DFT (r2SCAN) predicts that Mg2Ni3Rh (space group #194) has a 3d orbital population per Ni atom (occupied states) of 8.9, a centre of gravity of the occupied Ni 3d states with respect to the Fermi energy of -2.02 eV, a 4d orbital population per Rh atom (occupied states) of 8.7 and a centre of gravity of the occupied Rh 4d states with respect to the Fermi energy of -2.90 eV.
DFT (r2SCAN) predicts that NbMn2Ga5 (space group I4/mmm) has a 4d orbital population per Nb atom (occupied states) of 4.5, a centre of gravity of the occupied Nb 4d states with respect to the Fermi energy of -2.85 eV, a 3d orbital population per Mn atom (occupied states) of 5.8, a centre of gravity of the occupied Mn 3d states with respect to the Fermi energy of -2.56 eV, a 4s orbital population per Ga atom (occupied states) of 1.0 and a centre of gravity of the occupied Ga 4s states with respect to the Fermi energy of -7.45 eV.
r2SCAN+rVV10 gives C11H16Cl2N2O2Zn (space group #2) a 2p orbital population per N atom (occupied states) of 3.6, a N 2p-band center vs. VBM (occupied states) of -6.32 eV, a 1s orbital population per H atom (occupied states) of 0.6, a H 1s-band center vs. VBM (occupied states) of -6.04 eV, a 3d orbital population per Zn atom (occupied states) of 10 and a Zn 3d-band center vs. VBM (occupied states) of -5.35 eV.
DFT (r2SCAN) gives Rh5IrPt2 (space group I4/mmm) a 4d orbital population per Rh atom (occupied states) of 8.1, a centre of gravity of the occupied Rh 4d states with respect to the Fermi energy of -3.13 eV, a 5d orbital population per Ir atom (occupied states) of 7.7, a centre of gravity of the occupied Ir 5d states with respect to the Fermi energy of -3.78 eV, a 5d orbital population per Pt atom (occupied states) of 8.9 and a centre of gravity of the occupied Pt 5d states with respect to the Fermi energy of -3.76 eV.
r2SCAN+rVV10 gives lithium tellurite (space group #15) a 5s orbital population per Te atom (occupied states) of 1.2, a Te 5s-band center vs. VBM (occupied states) of -7.81 eV, a 5p orbital population per Te atom (occupied states) of 2.0, a Te 5p-band center vs. VBM (occupied states) of -3.79 eV, a 2p orbital population per O atom (occupied states) of 5.1 and an O 2p-band center vs. VBM (occupied states) of -2.07 eV.
r2SCAN+rVV10 gives Au3In2Bi2 (space group #12) a 6s orbital population per Bi atom (occupied states) of 1.9, a centre of gravity of the occupied Bi 6s states with respect to the Fermi energy of -10.99 eV, a 6p orbital population per Bi atom (occupied states) of 3.1 and a centre of gravity of the occupied Bi 6p states with respect to the Fermi energy of -3.19 eV.
DFT (r2SCAN) gives Ca4NiSn8 (space group #25) a 3d orbital population per Ni atom (occupied states) of 9.0, a centre of gravity of the occupied Ni 3d states with respect to the Fermi energy of -2.16 eV, a 5s orbital population per Sn atom (occupied states) of 1.6, a centre of gravity of the occupied Sn 5s states with respect to the Fermi energy of -7.09 eV, a 5p orbital population per Sn atom (occupied states) of 3.0 and a centre of gravity of the occupied Sn 5p states with respect to the Fermi energy of -2.44 eV.
DFT (r2SCAN) predicts that CaLa2Zn (space group P4/mmm) has a 5d orbital population per La atom (occupied states) of 2.6, a centre of gravity of the occupied La 5d states with respect to the Fermi energy of -1.23 eV, a 4f orbital population per La atom (occupied states) of 0.1, a centre of gravity of the occupied La 4f states with respect to the Fermi energy of -0.85 eV, a 3d orbital population per Zn atom (occupied states) of 9.9 and a centre of gravity of the occupied Zn 3d states with respect to the Fermi energy of -7.21 eV.
DFT (r2SCAN) predicts that La4Mg5Sn6 (space group #36) has a 5p orbital population per Sn atom (occupied states) of 3.5 and a centre of gravity of the occupied Sn 5p states with respect to the Fermi energy of -1.98 eV.
r2SCAN+rVV10 gives Cs4CuAuAs2 (space group #12) a 5p orbital population per Cs atom (occupied states) of 5.9, a Cs 5p-band center vs. VBM (occupied states) of -10.00 eV, a 3d orbital population per Cu atom (occupied states) of 9.8, a Cu 3d-band center vs. VBM (occupied states) of -2.08 eV, a 5d orbital population per Au atom (occupied states) of 9.7 and an Au 5d-band center vs. VBM (occupied states) of -4.00 eV.
DFT (r2SCAN) predicts that PbLa2S4 (space group #122) has a 6s orbital population per Pb atom (occupied states) of 1.9, a Pb 6s-band center vs. VBM (occupied states) of -6.44 eV, a 6p orbital population per Pb atom (occupied states) of 1.5, a 5d orbital population per La atom (occupied states) of 1.7, a 4f orbital population per La atom (occupied states) of 0.2 and a La 4f-band center vs. VBM (occupied states) of -1.30 eV.
r2SCAN+rVV10 predicts that UHCl2 (space group #194) has a 6d orbital population per U atom (occupied states) of 1.7, a U 6d-band center vs. VBM (occupied states) of -5.23 eV, a 5f orbital population per U atom (occupied states) of 3.2, a U 5f-band center vs. VBM (occupied states) of -0.21 eV, a 1s orbital population per H atom (occupied states) of 1.0 and a H 1s-band center vs. VBM (occupied states) of -4.38 eV.
DFT (r2SCAN) predicts that Y2Ag2In (space group P4/mbm) has a 4d orbital population per Y atom (occupied states) of 2.1, a centre of gravity of the occupied Y 4d states with respect to the Fermi energy of -2.01 eV, a 4d orbital population per Ag atom (occupied states) of 9.7, a centre of gravity of the occupied Ag 4d states with respect to the Fermi energy of -5.46 eV, a 5s orbital population per In atom (occupied states) of 1.3 and a centre of gravity of the occupied In 5s states with respect to the Fermi energy of -5.61 eV.
DFT (r2SCAN) predicts that FeGeOTe (space group #19) has a 3d orbital population per Fe atom (occupied states) of 6.3, a Fe 3d-band center vs. VBM (occupied states) of -3.27 eV, a 4s orbital population per Ge atom (occupied states) of 1.7, a Ge 4s-band center vs. VBM (occupied states) of -7.11 eV, a 4p orbital population per Ge atom (occupied states) of 1.7 and a Ge 4p-band center vs. VBM (occupied states) of -4.16 eV.
r2SCAN+rVV10 predicts that LaIBrF (space group R3m) has a 4p orbital population per Br atom (occupied states) of 5.3, a Br 4p-band center vs. VBM (occupied states) of -1.94 eV, a 2p orbital population per F atom (occupied states) of 5.5 and a F 2p-band center vs. VBM (occupied states) of -5.05 eV.
DFT (r2SCAN) predicts that Hf3AuGa3 (space group C2/m) has a 5d orbital population per Hf atom (occupied states) of 3.0, a centre of gravity of the occupied Hf 5d states with respect to the Fermi energy of -2.06 eV, a 5d orbital population per Au atom (occupied states) of 9.4, a centre of gravity of the occupied Au 5d states with respect to the Fermi energy of -5.74 eV, a 4s orbital population per Ga atom (occupied states) of 1.1 and a centre of gravity of the occupied Ga 4s states with respect to the Fermi energy of -7.14 eV.